DFT results

Pd2GaAl8 (C2/m); r2SCAN; average Pd Bader charge -3.10 e; average Ga Bader charge -1.27 e
AgMnSnS4 (Imma); r2SCAN; average Ag Bader charge 0.47 e; average Mn Bader charge 1.35 e; average Sn Bader charge 1.70 e; average S Bader charge -0.88 e
La5Zn2N2 (Ima2); r2SCAN+rVV10; average La Bader charge 1.36 e; average Zn Bader charge -1.58 e; average N Bader charge -1.81 e
Ag2HgCl2F2 (C2/m); r2SCAN; average Ag Bader charge 0.73 e; average Hg Bader charge 1.09 e; average Cl Bader charge -0.56 e; average F Bader charge -0.71 e
La2NiIr4Sn3 (P-4m2); r2SCAN; average La Bader charge 1.65 e; average Ni Bader charge 0.04 e; average Ir Bader charge -1.21 e; average Sn Bader charge 0.50 e
Zr3PdPt2ZnGa2 (Amm2); r2SCAN; average Zr Bader charge 1.74 e; average Pd Bader charge -1.20 e; average Pt Bader charge -1.96 e; average Zn Bader charge -0.09 e; average Ga Bader charge -0.01 e
La5Ge5Si2 (C2/m); r2SCAN; average La Bader charge 1.39 e; average Ge Bader charge -1.12 e; average Si Bader charge -0.67 e
Ba2MgFeO6 (Fm-3m); r2SCAN+U; average Ba Bader charge 1.58 e; average Mg Bader charge 1.77 e; average Fe Bader charge 1.99 e; average O Bader charge -1.15 e
Ni5Pt7 (Pmm2); r2SCAN; average Ni Bader charge 0.39 e; average Pt Bader charge -0.28 e
CrRh6Cu (P4/mmm); r2SCAN; average Cr Bader charge 1.05 e; average Rh Bader charge -0.22 e; average Cu Bader charge 0.26 e
ordered Sn0.5Si0.5F3 (Fm-3m); r2SCAN; average Sn Bader charge 1.78 e; average Si Bader charge 3.42 e; average F Bader charge -0.87 e
Ba5InBr5 (C2/m); r2SCAN+rVV10; average Ba Bader charge 1.31 e; average In Bader charge -2.20 e; average Br Bader charge -0.87 e
Rh7Bi (Fm-3m); r2SCAN; average Rh Bader charge -0.11 e; average Bi Bader charge 0.80 e
Ba3Ce2UN6 (C2/m); r2SCAN; average Ba Bader charge 1.21 e; average Ce Bader charge 1.95 e; average U Bader charge 2.35 e; average N Bader charge -1.65 e
C16H16S8 (P21/c); r2SCAN+rVV10; average C Bader charge -0.32 e; average H Bader charge 0.07 e; average S Bader charge 0.49 e
YPdAgIn (F-43m); r2SCAN; average Y Bader charge 1.71 e; average Pd Bader charge -1.08 e; average Ag Bader charge -0.68 e; average In Bader charge 0.06 e
Ta2Be3Al (P63/mmc); r2SCAN; average Ta Bader charge 0.09 e; average Be Bader charge 0.24 e; average Al Bader charge -0.90 e
SrCa2Mg2 (P4/mbm); r2SCAN; average Sr Bader charge 1.11 e; average Ca Bader charge 1.10 e; average Mg Bader charge -1.66 e
La3Al4Ge4 (C2/m); r2SCAN; average La Bader charge 1.36 e; average Al Bader charge 0.79 e; average Ge Bader charge -1.80 e
CsPd2F5 (Imma); r2SCAN; average Cs Bader charge 0.94 e; average Pd Bader charge 1.21 e; average F Bader charge -0.67 e
Y4GeAs2S (P2/m); r2SCAN; average Y Bader charge 1.80 e; average Ge Bader charge -1.97 e; average As Bader charge -1.84 e; average S Bader charge -1.53 e
Pt(SeO3)2 (Pa-3); r2SCAN; average Pt Bader charge 1.74 e; average Se Bader charge 2.07 e; average O Bader charge -0.98 e
Sc5Ni2Te (I4/mcm); r2SCAN; average Sc Bader charge 1.27 e; average Ni Bader charge -2.23 e; average Te Bader charge -1.88 e
Ba3Au4In7 (C2/m); r2SCAN; average Ba Bader charge 1.25 e; average Au Bader charge -1.12 e; average In Bader charge 0.10 e